Au2CuTe4V in P-42m by DFT-r2SCAN -> formation energy -0.24 eV atom⁻¹